First-principles data

crystal	symmetry	theory	width of the hyperbolic region [eV]	avg. Im ε_inter for λ from 800 to 2500 nm
LaAgIn₃	C2/m	r2SCAN meta-GGA	0.00	50